Simulation summary

formula & space group & system & functional & remark & result \\
\hline
amorphous SiO2 & - & Os on Si's site, mean over sites & HSE06 & this method missed its lab check; a learned potential made the glass; HSE06 spreads holes too much in silica & vertical level position in the gap measured from EV, charge change +2 to +1 1.93 eV; Ec − E_vert(+2→+1) 5.56 eV; vertical level position in the gap measured from EV, charge change +1 to 0 3.90 eV; Ec − E_vert(+1→0) 3.59 eV; vertical level position in the gap measured from EV, charge change 0 to +1 1.45 eV; Ec − E_vert(0→+1) 6.04 eV \\
Ce₂Te₄O₁₁ & C2/c & - & r²SCAN+U & - & average partial charge on cerium by Bader partitioning 2.26 e; average partial charge on tellurium by Bader partitioning 2.34 e; average partial charge on oxygen by Bader partitioning -1.26 e \\
C₃₀H₂₄N₆ & P1̄ & - & r²SCAN+rVV10 & - & ΔE_hull 307 meV/atom; E_coh per atom 5.14 eV per atom; density 1.26 g cm⁻³ \\
BaYZrPdAu & C2/m & - & r2SCAN & - & maximum local magnetic moment 0.42 Bohr magnetons; saturation magnetic polarisation Js 0.00 T; absolute DOS spin polarization at EF 0.00 %; energy change from FM to the most stable non-FM ordering -15 meV per magnetic atom \\
Zr₂NbIr₉ & P4/mmm & - & r2SCAN & - & N(EF) 0.50 per eV per atom \\
Sc₅MnCu₄ & P4/mmm & - & r2SCAN & - & N(EF) 0.62 per eV per atom \\
ErMn₂Si₂ & I4/mmm & - & r2SCAN & - & electric field gradient Vzz at Mn 0.92 ×10²¹ V/m²; asymmetry parameter of the electric field gradient at Mn 0.00; abs(CQ) for Mn 7.32 MHz; highest zero-field quadrupole resonance frequency of the Mn nuclei 2.20 MHz; electric field gradient Vzz at Si 1.64 ×10²¹ V/m²; asymmetry parameter of the electric field gradient at Si 0.00 \\
CoNiPt4 & P4/mmm & - & r2SCAN & - & 400–700 nm absorption cross section per volume of a sphere in water in the small-particle limit 13 μm²/μm³; 700–1350 nm absorption cross section per volume of a sphere in water in the small-particle limit 2.8 μm²/μm³ \\